Q: What does DFT (r2SCAN) give for Ti4PdBi2 (space group I4/mcm)?
A: The net magnetic moment μ is 0.00 μ_B/atom.

Task: estimate the DFT (LDA) result for C16F8I2 (space group P21/c) (at 8 GPa).
Answer: theoretical minimum direct band gap 1.813 eV

Task: estimate the DFT (r2SCAN) result for Y₄ScMg (space group No. 123).
Answer: formation enthalpy 0.01 eV/atom

Q: What does HISS give for ZrSnO₄(001) (space group No. 15) (5.7 Å thin film)?
A: The E_vac − E_VBM is 7.16 eV.